rocksalt yttrium nitride (Fm-3m)
functional: phonons at Γ and the response to a field (r²SCAN)
ε_s (AMSET input): 79.1
effective polar optical phonon energy: 68 meV